Computed values

With DFT (r2SCAN), we obtain for orthorhombic BiPtTe (Pmn2_1) (+0.8% uniaxial strain along [001]) a longest Pt–X distance (X = first-shell neighbor) of 2.798 Å and an average lateral strain of -0.272 %.